Simulation summary

1. Bi$_2$La$_4$PTe [No. 10]: r²SCAN+rVV10 Bader volume averaged over La sites 24.4 Å3, Bader volume averaged over Bi sites 45.4 Å3, Bader volume averaged over P sites 36.4 Å3, Bader volume averaged over Te sites 42.0 Å3
2. HgLaFrTe$_3$ [No. 63]: r²SCAN+rVV10 Bader volume averaged over Fr sites 44.2 Å3, Bader volume averaged over Hg sites 27.7 Å3, Bader volume averaged over La sites 23.3 Å3, Bader volume averaged over Te sites 47.9 Å3
3. PtPdTeO$_6$ [No. 163]: r2SCAN Bader volume averaged over Pd sites 14.6 Å3, Bader volume averaged over Pt sites 12.5 Å3, Bader volume averaged over Te sites 8.9 Å3, Bader volume averaged over O sites 11.9 Å3
4. cobaltous sulfide [No. 176]: r2SCAN Bader volume averaged over Co sites 12.1 Å3, Bader volume averaged over S sites 23.6 Å3
5. FeSc2S4 [Fd-3m]: r2SCAN Bader volume averaged over Fe sites 13.8 Å3, Bader volume averaged over Sc sites 10.0 Å3, Bader volume averaged over S sites 27.7 Å3
6. Ni$_2$LaSb$_2$ [No. 129]: r2SCAN Bader volume averaged over La sites 22.1 Å3, Bader volume averaged over Ni sites 15.3 Å3, Bader volume averaged over Sb sites 24.3 Å3
7. Sr2Ag4Sb3As [P-4m2]: r²SCAN+rVV10 Bader volume averaged over Sr sites 20.5 Å3, Bader volume averaged over Ag sites 22.2 Å3, Bader volume averaged over Sb sites 30.6 Å3, Bader volume averaged over As sites 25.7 Å3
8. In$_2$Pt$_7$MgP$_2$ [No. 139]: r2SCAN Bader volume averaged over Mg sites 5.0 Å3, Bader volume averaged over Pt sites 20.9 Å3, Bader volume averaged over In sites 19.6 Å3, Bader volume averaged over P sites 14.8 Å3
9. Au$_2$PdMg$_3$Y$_3$ [No. 189]: r2SCAN Bader volume averaged over Y sites 17.2 Å3, Bader volume averaged over Mg sites 8.1 Å3, Bader volume averaged over Pd sites 44.1 Å3, Bader volume averaged over Au sites 40.5 Å3
10. AuScGe [No. 186]: r2SCAN Bader volume averaged over Sc sites 11.3 Å3, Bader volume averaged over Au sites 25.1 Å3, Bader volume averaged over Ge sites 19.5 Å3
11. dineodymium tritelluride [No. 62]: r²SCAN+rVV10 Bader volume averaged over Nd sites 21.2 Å3, Bader volume averaged over Te sites 40.0 Å3
12. AlCu$_4$Pt$_5$ [No. 123]: r2SCAN Bader volume averaged over Pt sites 18.2 Å3, Bader volume averaged over Cu sites 9.9 Å3, Bader volume averaged over Al sites 4.5 Å3
13. HgCeRbSe$_3$ [No. 63]: r²SCAN+rVV10 Bader volume averaged over Rb sites 28.4 Å3, Bader volume averaged over Ce sites 21.0 Å3, Bader volume averaged over Hg sites 24.7 Å3, Bader volume averaged over Se sites 36.9 Å3
14. In$_2$Zn$_2$Pd$_4$Ba$_3$ [No. 164]: r2SCAN Bader volume averaged over Ba sites 28.0 Å3, Bader volume averaged over Pd sites 29.3 Å3, Bader volume averaged over Zn sites 22.0 Å3, Bader volume averaged over In sites 24.6 Å3
15. In$_2$Au$_3$Ag$_4$ [No. 2]: r2SCAN Bader volume averaged over Ag sites 17.1 Å3, Bader volume averaged over Au sites 20.7 Å3, Bader volume averaged over In sites 17.0 Å3
16. MoTaHf [No. 107]: r2SCAN Bader volume averaged over Hf sites 15.8 Å3, Bader volume averaged over Ta sites 19.1 Å3, Bader volume averaged over Mo sites 20.1 Å3
17. Ni$_2$BaSbAs [No. 129]: r2SCAN Bader volume averaged over Ba sites 24.1 Å3, Bader volume averaged over Ni sites 15.2 Å3, Bader volume averaged over Sb sites 27.3 Å3, Bader volume averaged over As sites 20.8 Å3
18. TaSeS [No. 160]: r²SCAN+rVV10 Bader volume averaged over Ta sites 13.2 Å3, Bader volume averaged over Se sites 25.9 Å3, Bader volume averaged over S sites 23.9 Å3
19. Mn$_2$CsP$_6$O$_{18}$ [No. 2]: r²SCAN+U Bader volume averaged over Cs sites 40.4 Å3, Bader volume averaged over Mn sites 8.9 Å3, Bader volume averaged over P sites 2.9 Å3, Bader volume averaged over O sites 16.7 Å3
20. Ga$_6$RuY$_2$ [No. 164]: r2SCAN Bader volume averaged over Y sites 15.8 Å3, Bader volume averaged over Ru sites 21.0 Å3, Bader volume averaged over Ga sites 18.5 Å3
21. ordered Ba$_{0.25}$Sr$_{0.75}$Pt$_2$ [No. 160]: r2SCAN Bader volume averaged over Ba sites 21.6 Å3, Bader volume averaged over Sr sites 16.6 Å3, Bader volume averaged over Pt sites 21.5 Å3
22. IrY$_2$Te [No. 160]: r²SCAN+rVV10 Bader volume averaged over Y sites 15.9 Å3, Bader volume averaged over Ir sites 34.0 Å3, Bader volume averaged over Te sites 39.6 Å3
23. AgCaAs [No. 186]: r2SCAN Bader volume averaged over Ca sites 14.0 Å3, Bader volume averaged over Ag sites 22.9 Å3, Bader volume averaged over As sites 29.4 Å3
24. V$_6$NaO$_{11}$ [No. 36]: r²SCAN+U Bader volume averaged over Na sites 9.2 Å3, Bader volume averaged over V sites 7.5 Å3, Bader volume averaged over O sites 12.2 Å3